Computed values

compound	space group	case	method	result
SrO2	I4/mmm	holes	HSE06+SOC	thermopower at 900 K for a doping level of 1e+18 cm⁻³ 867 uV/K; thermopower at 900 K for a doping level of 1e+19 cm⁻³ 669 uV/K; thermopower at 900 K for a doping level of 1e+20 cm⁻³ 471 uV/K; thermopower at 900 K for a doping level of 1e+21 cm⁻³ 278 uV/K
LaMgTe2	Amm2	-	r2SCAN+rVV10	n(La 5d) per atom summed over filled states 2.2; n(La 4f) per atom summed over filled states 0.2; La 4f-band center vs. EF (occupied states) -2.23 eV; n(Te 5s) per atom summed over filled states 1.7; Te 5s-band center vs. EF (occupied states) -11.62 eV; n(Te 5p) per atom summed over filled states 4.7
LaCrTeO6	P-31c	V(O)^{0} center, O-rich regime	r2SCAN+U	energy of formation 3.7 eV
NaFeGa4O8	Pm	-	r2SCAN+U	site magnetic moment (max.) 4.02 Bohr magnetons; magnetic polarization J 0.00 T; E(lowest non-FM order) − E(FM) -42 meV per magnetic atom
LiMg2Fe3O4(BO3)2	Pbam	(100) surface	r2SCAN+U	surface energy 2.0 J/m²
Ba2Sc3Sn4	P2_1/c	-	r²SCAN	magnetic polarization J 0.039 T; DOS spin polarization at EF -5 %
YSc4Mg	P4/mmm	-	r²SCAN	ε2^inter(3 eV) 8.0; ε2^inter(5 eV) 4.7
LaInGeS4	P2_1	holes	HSE06+SOC	largest ratio of power factor to scattering time at 300 K 8.3 ×10¹⁰ W/(m K² s); largest ratio of power factor to scattering time at 600 K 19 ×10¹⁰ W/(m K² s); largest ratio of power factor to scattering time at 900 K 28 ×10¹⁰ W/(m K² s)
In3S4	Cmmm	-3% uniaxial strain along [010], other dimensions held	HSE06	D(E) averaged from about 0.2 eV below to about 0.2 eV above EF 0.117 states/eV per atom
BaAg2U2S7	I4/mmm	-	HSE06	calculated lowest direct bandgap 0.57 eV
LaIr2Ga9	P6/mmm	-	r²SCAN	modulus of rigidity (G) 28.9 GPa; Young's modulus 78.9 GPa; Poisson's coefficient ν 0.37; D_calc 8.63 g/cm^3; bulk modulus under hydrostatic loading 94.0 GPa; universal anisotropic index 2.0
CuGeAsTe	R3m	-	r²SCAN	Tc assuming an effective Coulomb repulsion μ* of 0.10 0.00 K; Tc assuming an effective Coulomb repulsion μ* of 0.16 0.00 K